Crystal & Space group & Theory & V/N [A^3/atom] \\
\hline
Pd-Al compound Pd₃Al & No. 194 & HSE & 14.6 \\
calcium cobalt oxide (CaCo₅O₁₀) & No. 2 & r²SCAN+U & 11.6 \\